Computed values

r2SCAN+rVV10 predicts that TlPdCl₆ (C2/m) has an E_form of -0.7 eV per atom. HSE predicts that GeO₂ (germanium dioxide) (I4₁/amd) (remark: doubtful: two programs disagree under PBEsol) has an E_form of -1.6 eV per atom. Experimentally, GeO2 (amorphous) has a formation enthalpy of -129.08 kcal/mol. r²SCAN gives ZrNiCuSi₂ (I4̄m2) an E_form of -0.7 eV per atom. LDA predicts that Zr2N (Pnnm) (remark: doubtful: it includes the strain energy of another functional's geometry) has an E_form of -1.6 eV per atom. r²SCAN predicts that TaNb₂Ga₂C₂ (P3̄m1) has an E_form of -0.6 eV per atom. BLYP gives rhombohedral lanthanum aluminate (R3̄c) an E_form of -3.4 eV per atom. In experiments on LaAlO3 (R-3c), the formation enthalpy is -1801.6 kJ/mol (perovskite, 298 K). r²SCAN gives AgPaS3 (Pmc21) an E_form of -1.2 eV per atom. PET-OMat-S (machine-learned potential) gives CuAu-ordered Al₀.₅Ga₀.₅N an E_form of -1.0 eV per atom. r²SCAN predicts that Ni₅InSi (P4/mmm) has an E_form of -0.2 eV per atom. PET-OMat-S (machine-learned potential) predicts that ZrTi₂Ni₃Si₃ (P3m1) has an E_form of -0.8 eV per atom. GGA-PBEsol predicts that ScV₂Ga₄ (I4/mmm) has an E_form of -0.5 eV per atom. r²SCAN gives Ba₁₂PtAu₆ (R3̄) an E_form of -0.6 eV per atom. r2SCAN+U gives TiSn₂V₃(PO₄)₆ (P1) an E_form of -2.5 eV per atom. HSE predicts that CeY₃Pa₄C₈ (R3̄m) has an E_form of -0.5 eV per atom. r²SCAN predicts that Sc2InSe4 (Cmcm) has an E_form of -1.5 eV per atom. r2SCAN+rVV10 predicts that MgGe₃Se₄ (R3m) has an E_form of -0.5 eV per atom. r²SCAN predicts that Zn₂MnS₃ (Cc) has an E_form of -1.0 eV per atom. r²SCAN predicts that V₂Ni₃Pd₂ (C2/m) has an E_form of -0.2 eV per atom. r²SCAN predicts that Ga₆Ge (R3̄m) (no spin) has an E_form of 0.1 eV per atom. HSE gives Ta₂WRh (Fm3̄m) an E_form of -0.3 eV per atom. r²SCAN predicts that La₂VRh₃As₄ (P4̄m2) has an E_form of -1.0 eV per atom. r²SCAN gives TiNbRu2 (Fm-3m) an E_form of -0.5 eV per atom. r²SCAN predicts that MoGaAl (Cmcm) has an E_form of -0.2 eV per atom. r²SCAN predicts that TaB (tantalum monoboride) (Cmcm) has an E_form of -0.9 eV per atom. LDA gives MgScNO (P4/mmm) an E_form of -2.6 eV per atom. r²SCAN predicts that SrY₃Al₈ (P3m1) has an E_form of -0.5 eV per atom. AM05 gives Heusler Ru₂HfSn an E_form of -0.6 eV per atom. r2SCAN+U predicts that DyCrO3 (Pnma) has an E_form of -3.3 eV per atom. LDA gives Pb₂YNbO₆ (C2/m) (remark: doubtful: it includes the strain energy of another functional's geometry) an E_form of -2.6 eV per atom. r²SCAN predicts that Na₃MnTi₂S₆ (P1̄) has an E_form of -1.5 eV per atom. r2SCAN+rVV10 predicts that SrRhNi (Imma) has an E_form of -0.1 eV per atom. r²SCAN predicts that Sc₆NS₂ (P2₁/c) has an E_form of -1.4 eV per atom.